Hg<sub>6</sub>Se<sub>5</sub>Te in P3m1, no. 156
functional: DFT (r2SCAN)
volume of the unit cell: 366.6 Å³
number of atoms in the cell: 12
volume per atom: 30.55 Å³

KScO<sub>2</sub> in R-3m, no. 166
functional: DFT (r2SCAN)
volume of the unit cell (hexagonal axes, Z = 3): 163.8 Å³

NaIn<sub>4</sub>Pb<sub>3</sub> in P-6m2, no. 187
functional: DFT (r2SCAN)
volume of the unit cell (8 atoms): 225.5 Å³
volume per atom: 28.19 Å³

Cs<sub>2</sub>Ni<sub>3</sub>CrF<sub>12</sub> in R-3m, no. 166
functional: PBE+U
volume of the unit cell (hexagonal axes, 54 atoms): 841.9 Å³

Cu6PbWSe8 in F-43m
functional: SG4
volume of the unit cell: 1431 Å³
number of formula units Z: 4
volume per atom: 22.35 Å³

Cu2InGaTe2Se2 in Fmm2
functional: r²SCAN+rVV10
volume of the unit cell: 816.0 Å³
number of formula units Z: 4
volume per atom: 25.50 Å³

Co<sub>6</sub>Al<sub>5</sub>Ga<sub>3</sub> in Pm, no. 6
functional: DFT (r2SCAN)
volume of the unit cell: 177.5 Å³
number of formula units Z: 1

TaTiHf<sub>4</sub>Si<sub>4</sub> in P4/m, no. 83
functional: DFT (r2SCAN)
volume of the unit cell (Z = 1): 171.0 Å³